## HfNbO4 [P-4m2, no. 115]
MACE-MPA-0 (machine-learned potential) results
cell volume V (6 atoms): 66.34 Å³
volume per atom: 11.06 Å³